| crystal | symmetry | functional | volume of the conventional unit cell (14 atoms) [Å³] | volume per atom [Å³] |
|---|---|---|---|---|
| Cs2SnBrCl3 | I4mm | r²SCAN+rVV10 | 531.0 | 37.93 |